Computed values

formula	symmetry	case	functional	lowest Γ-point phonon frequency excluding acoustic modes (imaginary reported as negative) [cm⁻¹]	lattice thermal conductivity at room temperature, averaged over x, y and z [W/(m·K)]	κ_L perpendicular to c at room temperature [W/(m·K)]	c-axis lattice thermal conductivity at room temperature [W/(m·K)]	directionally averaged lattice thermal conductivity at room temperature without isotope scattering [W/(m·K)]	lab value
rock-salt NaCl	Fm-3m	-1.5% biaxial strain in the (001) plane	PBEsol	158.5	6.221	6.686	5.289	6.334	unstrained NaCl (Fm-3m): thermal conductivity = 7 W/(m K) (255 K), thermal conductivity = 7.1 W/(m K) (at 0 or 20 °C); unstrained NaCl (halite, Fm-3m): thermal conductivity = 6.5 W/(m K) (298 K)